DFT results

Q: What does r²SCAN+rVV10 give for La4AuPTe2 [No. 10]?
A: The field gradient Vzz (P) is 0.61 ×10²¹ V/m² and the field gradient's asymmetry (P) is 0.14.